DFT results

According to r2SCAN, Ta2W3IrAl2 [P4mm] has a volume of the unit cell (8 atoms) of 127.0 Å³ and a volume per atom of 15.88 Å³.

According to PBEsol, Al3PdSr [I4mm] has a cell volume V of 205.0 Å³ and a number of atoms in the cell of 10.

According to LDA, CdMg2O3 [P3m1] has a volume of the conventional unit cell (Z = 1) of 78.34 Å³.

According to HSE06, AgLiO2Sr [P-4m2] has a volume of the conventional unit cell of 309.6 Å³ and a number of atoms in the cell of 20.

According to PBEsol, Al2Co2CuNiZr2 [R3m] has a cell volume (hexagonal axes) of 333.1 Å³ and a number of formula units Z of 3.

At the PET-OMAD-S (machine-learned potential) level, Sc3Zn2CdGa3O12 [Cm] shows a volume of the conventional unit cell (Z = 2) of 484.9 Å³ and a volume per atom of 11.55 Å³.

According to PBE, GeO2 (germanium oxide) [P6422] has a unit-cell volume (9 atoms) of 151.5 Å³ and a volume per atom of 16.83 Å³.

According to PBEsol, YRu2Si2 [I4/mmm] has a unit-cell volume of 162.6 Å³, a number of atoms in the cell of 10 and a volume per atom of 16.26 Å³.

According to PBEsol, Ag5Br4F [I4/mmm] has a conventional cell volume (20 atoms) of 452.2 Å³.

According to PBEsol, ordered Na0.25Li0.75I [Pm-3m] has a volume of the unit cell (8 atoms) of 221.9 Å³ and a volume per atom of 27.74 Å³.

At the rev-vdW-DF2 level, NaCl-type indium(III) arsenide shows a unit cell volume (Z = 4) of 187.4 Å³.

According to LDA, AgAuCdGeTe4 [I-4] has a cell volume V (16 atoms) of 478.0 Å³.

At the PET-OMat-S (machine-learned potential) level, AsIn2N [P3m1] shows a volume of the conventional unit cell of 267.5 Å³, a number of formula units Z of 3 and a volume per atom of 22.29 Å³.

At the r2SCAN level, Ru2CoCu5 [P3m1] shows a conventional cell volume of 97.72 Å³ and a number of formula units Z of 1.

At the r2SCAN level, PbSSeSn [R3m] shows a cell volume V (hexagonal axes, Z = 3) of 323.6 Å³.

According to HSE06, Fe6GeNi3Si2 [Imm2] has a unit-cell volume (24 atoms) of 277.5 Å³.

At the PBEsol level, Pb2Mg2S3Se [R-3m] shows a unit cell volume (hexagonal axes) of 531.0 Å³, a number of atoms in the cell of 24 and a volume per atom of 22.12 Å³.

According to PBEsol, Nb5Rh [C2/m] has a unit-cell volume (Z = 2) of 201.4 Å³ and a volume per atom of 16.78 Å³.

At the LDA level, ordered In0.25Al0.75As [Pmm2] shows a cell volume V of 187.7 Å³ and a number of atoms in the cell of 8.

At the r²SCAN+U level, O6SiW2 [Pnma] shows a volume of the conventional unit cell (36 atoms) of 419.4 Å³.

At the MACE-MPA-0 (machine-learned potential) level, ordered Zr0.5Ti0.5O2 [P4/mmm] shows a unit cell volume of 62.82 Å³, a number of atoms in the cell of 6 and a volume per atom of 10.47 Å³.

At the r2SCAN level, Sc2Mo3Mn4Ga3C6 [P-62m] shows a unit-cell volume (Z = 1) of 215.8 Å³ and a volume per atom of 11.99 Å³.

At the r2SCAN level, TaIr4Sb [I4/mmm] shows a volume of the conventional unit cell of 430.6 Å³, a number of atoms in the cell of 24 and a volume per atom of 17.94 Å³.

At the PBE level, BrGeI2Rb [Cm] shows a unit cell volume (10 atoms) of 445.0 Å³ and a volume per atom of 44.50 Å³.

According to PET-MAD-S 1.6 (machine-learned potential), MgO3Zn2 [Cmc21] has a unit cell volume of 283.4 Å³ and a number of atoms in the cell of 24.

According to PBEsol, SeSn3Te2 [I4/mmm] has a unit-cell volume of 354.6 Å³ and a number of atoms in the cell of 12.

According to HSE06, CaGeZn [Pnma] has a unit-cell volume (12 atoms) of 248.8 Å³.

According to AM05, AgAu5 [P-62m] has a unit cell volume of 103.1 Å³ and a number of atoms in the cell of 6.

At the HSE06+D3 level, Be4B [P4/nmm] shows a unit-cell volume of 74.40 Å³ and a number of atoms in the cell of 10.

According to r2SCAN, B6Ba2CdO12 [R-3] has a volume of the unit cell (hexagonal axes) of 766.7 Å³, a number of formula units Z of 3 and a volume per atom of 12.17 Å³.

At the PBE level, ζ′-Au5Sn shows a unit cell volume (hexagonal axes) of 340.2 Å³ and a number of atoms in the cell of 18.

At the PBE level, SrMgGeSe4 [Ama2] shows a volume of the unit cell of 795.5 Å³ and a number of formula units Z of 4.